Simulation summary

P-6m2 TaN(10-11) on Pnma MoO3(100); r²SCAN+rVV10; closest atomic contact across the interface: 1.82 Å; dipole potential step across the interface: -2.36 eV
cubic ScS(100) deposited on cubic ScN(100); r²SCAN+rVV10; closest atomic contact across the interface: 2.10 Å; dipole potential step across the interface: -0.25 eV
monoclinic CuAl(001) deposited on cubic Ar(110); r²SCAN+rVV10; closest atomic contact across the interface: 3.49 Å; dipole potential step across the interface: 0.279 eV
SiC(100) (F-43m) deposited on tetragonal AgYTe2(001); r²SCAN+rVV10; closest atomic contact across the interface: 2.15 Å
hexagonal Zr(10-10) deposited on orthorhombic Si2N2O(110); r²SCAN+rVV10; closest atomic contact across the interface: 2.13 Å; dipole potential step across the interface: -0.56 eV
P4/nmm TaMoN(001) on Pnma Sr3GeO(010); r²SCAN+rVV10; closest atomic contact across the interface: 2.03 Å; dipole potential step across the interface: 0.76 eV
Pnma PtSi(101) on P212121 Ag2SiO3(010); r²SCAN+rVV10; closest atomic contact across the interface: 1.68 Å; dipole potential step across the interface: -0.29 eV
tetragonal Mo2N(101) deposited on cubic ScPtSb(110); r²SCAN+rVV10; closest atomic contact across the interface: 2.47 Å; dipole potential step across the interface: -0.46 eV
I4/mmm Y2BiO2(103) on R-3m LaCuO2(01-12); r²SCAN+rVV10; closest atomic contact across the interface: 2.19 Å; dipole potential step across the interface: 0.43 eV
cubic FeSi(100) deposited on orthorhombic Ba2In2O5(100); r²SCAN+rVV10; closest atomic contact across the interface: 1.67 Å
rhombohedral PdCoO2(01-12) deposited on hexagonal CrSi2(10-10); r²SCAN+rVV10; closest atomic contact across the interface: 1.75 Å
hexagonal Zr(10-11) deposited on cubic PbSe(100); r²SCAN+rVV10; closest atomic contact across the interface: 2.63 Å; dipole potential step across the interface: -0.539 eV
Pm-3n Nb3Te(100) on Pnma Sb2Se3(100); r²SCAN+rVV10; closest atomic contact across the interface: 2.54 Å; dipole potential step across the interface: -0.68 eV
R-3m Ti8C5(01-12) on Imma Zn2SnO4(001) [spinel (100)]; r²SCAN+rVV10; closest atomic contact across the interface: 1.92 Å
ε-Ni3N(10-11) deposited on hexagonal InN(10-10); r²SCAN+rVV10; closest atomic contact across the interface: 1.85 Å; dipole potential step across the interface: -0.276 eV
Fm-3m TaN(100) on Fm-3m KBr(100); r²SCAN+rVV10; closest atomic contact across the interface: 3.06 Å; dipole potential step across the interface: 0.788 eV